First-principles data

compound	space group	method	electronic heat capacity coefficient γ [mJ/(mol K²)]
C2Ti3	R3m, rhombohedral	PBEsol+DMFT	6.765